Computed values

1. F8 Hg2 Mn1 [C2/m]: r2SCAN + spin-orbit coupling m_orb(Mn) for M ∥ b -0.022 μ_B
2. Ga1 Ni1 V2 [P4/mmm]: r2SCAN + spin-orbit coupling m_orb(V) for M ∥ c -0.012 μ_B, orbital moment μ_L of V for spins parallel to the a axis -0.011 μ_B
3. Cr1 Ir3 [P63/mmc]: r2SCAN + spin-orbit coupling m_orb(Cr) for M ∥ c 0.072 μ_B, orbital moment μ_L of Cr for spins parallel to the a axis 0.092 μ_B
4. Fe2 Sn1 Ta1 [Fm-3m]: r2SCAN + spin-orbit coupling m_orb(Fe) for M ∥ c 0.069 μ_B, orbital moment μ_L of Fe for spins parallel to the a axis 0.063 μ_B